Calculations on CaN (space group #12) with r2SCAN yield an E(VB) − E(VB−1) in the spin channel of the valence-band maximum of 0.15 eV.
Calculations on SrNi2Si2 (space group #139) with PET-OMat-S (machine-learned potential) yield a single-crystal elastic constant C44 of 64.39 GPa, a Hill-averaged Poisson ratio of 0.250, a polycrystalline longitudinal sound velocity of 5.323 km/s, a polycrystalline shear wave velocity of 3.072 km/s and a Debye temperature (elastic) of 397.9 K.
With r2SCAN, we obtain for Yb2Ge (space group #62) a CIELAB lightness L* of 74, a CIELAB a* of 1, a b* value of -2 and a CIELAB chroma of 2.
With r2SCAN, we obtain for Ba2Mg6In (space group P-3m1) a crystallographic density Dx of 3.255 g/cm³, a mean distance to the closest neighbouring atom of 3.177 Å, an a-axis length of 6.571 Å, a lattice parameter c of 7.303 Å and a mean Mg-site bond distance (CN = 5) of 3.128 Å.
With r2SCAN+U, we obtain for BaFeO2Br (space group C2/m) a distance to the convex hull of 82 meV atom⁻¹ and a crystallographic density Dx of 4.71 g/cm³.
With HSE06 + spin-orbit coupling, we obtain for electrons in CuCdGaS3 (space group Cm) a Seebeck coefficient S at T = 300 K and doping concentration 1e+18 cm⁻³ of -275 μV/K, a Seebeck coefficient S at T = 300 K and doping concentration 1e+19 cm⁻³ of -108 μV/K and a Seebeck coefficient S at T = 300 K and doping concentration 1e+20 cm⁻³ of -29 μV/K.
Calculations on pyrochlore In2Si2O7 with r2SCAN yield a principal component of the electric field gradient at the indium site of -14.3 ×10²¹ V/m², an EFG asymmetry parameter η at the In site of 0.00, a magnitude of e²qQ/h at the In site of 268 MHz, an In NQR frequency ν_NQR (highest line) of 44.6 MHz, a principal component of the electric field gradient at the silicon site of -0.056 ×10²¹ V/m² and an EFG asymmetry parameter η at the Si site of 0.00.
Calculations on BaB4O7 (space group #31) with r2SCAN yield a G of 129 GPa and a Young's modulus of elasticity of 308 GPa.
With r2SCAN+U, we obtain for Pu2BrCl4 (space group #166) a ρλ product along the least favorable axis of 193 ×10⁻¹⁶ Ω m² and a transport spin polarisation of 100 %.
With r2SCAN, we obtain for LaPdAu (space group #189) a closest Pd–Au contact distance of 2.86 Å and a closest La–Pd contact distance of 2.96 Å.
Calculations on Rh incorporated on the Ti site in amorphous Ti0.3333O0.6667 with HSE06 (remark: this method failed its lab check; a learned potential made the glass) yield a standard deviation of the (+1/0) charge transition level above the VBM across sites of 0.22 eV, a standard deviation of the (0/-1) charge transition level above the VBM across sites of 0.18 eV, a standard deviation of the (-1/-2) charge transition level above the VBM across sites of 0.37 eV, a standard deviation of the (-2/-3) charge transition level above the VBM across sites of 0.40 eV and a standard deviation of the (-1/-3) charge transition level above the VBM across sites of 0.27 eV.
Calculations on zincblende HgSe (space group #216) with HSE06 + spin-orbit coupling yield an intrinsic electrical conductivity divided by the relaxation time at 300 K of 0.65 ×10¹⁸ per Ω m s, an intrinsic electrical conductivity divided by the relaxation time at 600 K of 1.7 ×10¹⁸ per Ω m s and an intrinsic electrical conductivity divided by the relaxation time at 900 K of 3.0 ×10¹⁸ per Ω m s.
With r2SCAN+U, we obtain for MnAlTeO6 (space group #15) a mean Mn spin moment together with the spin it induces in its surroundings of 4 μB.
With HSE06 + spin-orbit coupling, we obtain for ordered In0.5Al0.5As (space group #160) an intrinsic electrical conductivity divided by the relaxation time at 900 K of 0.0013 ×10¹⁸ per Ω m s.
Calculations on Tl3PaV2Se6 (space group C2/m) with r2SCAN+rVV10 yield a distance to the convex hull of 0.0 meV atom⁻¹, a cohesive energy of 4.34 eV/atom, a crystallographic density Dx of 7.78 g/cm³ and a formation energy per atom including spin-orbit coupling of -0.980 eV/atom.
With PET-OMat-S (machine-learned potential), we obtain for L10-ordered FeAu a cell volume per atom of 15.2 Å³ per atom.
Calculations on cubic CrN(100) deposited on TiO2(100) (P42/mnm) with r2SCAN+rVV10 yield a work of separation of 1.57 J/m2, a shortest interfacial contact distance of 1.92 Å and a potential step due to the interface dipole of -1.31 eV.
With r2SCAN+U+rVV10, we obtain for PbFeBr5 (space group C2/c) a Bader volume averaged over Pb sites of 25.6 Å³, a Bader volume averaged over Fe sites of 12.6 Å³ and a Bader volume averaged over Br sites of 41.4 Å³.
Calculations on SrAu4Zn2 (space group #139) with r2SCAN yield a calculated band gap of 0.00 eV.
Calculations on cubic Fe3O4 with RPBE yield a site-resolved spin magnetic moment of Fe of 3.47 μB. Experiment gives it an ordered moment of 3.82 μB (for Fe, A site, polarized neutron diffraction).
With r2SCAN+rVV10, we obtain for C18H15BrF3NO (space group P1) an n-type DOS effective mass of 2.9 m₀, an effective density of states in the conduction band at 300 K of 1.3e+20 per cm³, an energy difference between the first and second conduction bands of 0.05 eV, a hole mass of 5.8 m₀, an effective hole mass for density of states calculations of 6.5 m₀ and a valence band effective density of states Nv at 300 K of 4.1e+20 per cm³.
With r2SCAN, we obtain for Mg3TiNi2 (space group Fd-3m) a magnitude of e²qQ/h at the Ti site of 27.4 MHz, a Ti NQR frequency ν_NQR (highest line) of 5.88 MHz, a principal component of the electric field gradient at the nickel site of -3.30 ×10²¹ V/m², an EFG asymmetry parameter η at the Ni site of 0.00, a magnitude of e²qQ/h at the Ni site of 12.9 MHz and a Ni NQR frequency ν_NQR (highest line) of 6.46 MHz.
With r2SCAN, we obtain for Sr3Rh2P (space group R-3c) a principal component of the electric field gradient at the phosphorus site of -5.93 ×10²¹ V/m² and an EFG asymmetry parameter η at the P site of 0.00.
Calculations on Ba2MgF6 (space group #164) with r2SCAN yield a distance to the convex hull of 7 meV atom⁻¹, a cohesive energy of 5.30 eV/atom and a crystallographic density Dx of 5.34 g/cm³.
With rVV10, we obtain for Ca3Fe2Si3O12 (space group Ia-3d) a ΔHf of -2.73 eV/atom. In experiments on it, the formation enthalpy is -5758.9 kJ/mol (andradite, 298 K).
With r2SCAN, we obtain for a (10-10)-oriented LuAuS2 surface (space group #194) a surface energy γ of 0.51 J/m2.
With r2SCAN, we obtain for TiTa2Pd (space group #99) a Ti 3d contribution to N(EF) in states per eV per Ti atom of 0.83, a Ta 5d contribution to N(EF) in states per eV per Ta atom of 0.72 and a Pd 4d contribution to N(EF) in states per eV per Pd atom of 0.29.
With r2SCAN, we obtain for Ra2LaIrO6 (space group #225) a CIELAB lightness L* of 51, a CIELAB a* of -2, a b* value of -6 and a CIELAB chroma of 7.
With r2SCAN, we obtain for BiVSe2 (space group #5) a compression modulus of 63 GPa.
With r2SCAN, we obtain for Sr2NiPtZn6 (space group Fm-3m) a CIELAB lightness L* of 69, a CIELAB a* of 6, a b* value of -8 and a CIELAB chroma of 10.
With r2SCAN, we obtain for CaCd2O3 (space group Cmcm) an aa component of the lattice thermal conductivity tensor at 300 K (BTE with r2SCAN force constants) of 7.92 W/m-K, a lattice thermal conductivity along the b axis at 300 K (BTE, r2SCAN) of 7.99 W/m-K, a lattice thermal conductivity along the c axis at 300 K (BTE, r2SCAN) of 18.88 W/m-K, a phonon mean free path at 50% cumulative lattice thermal conductivity at 300 K (BTE, r2SCAN) of 109.5 nm, a direction-averaged phonon thermal conductivity of the isotopically pure crystal at 300 K from the Boltzmann transport equation with r2SCAN of 11.77 W/m-K and a four-phonon scattering rate of heat-carrying phonons normalized to their total rate at 300 K (Boltzmann equation, r2SCAN functional) of 10.1 %.
With r2SCAN+rVV10, we obtain for Rb4SrBr6 (space group #167) a cell volume per atom of 37.8 Å³ per atom.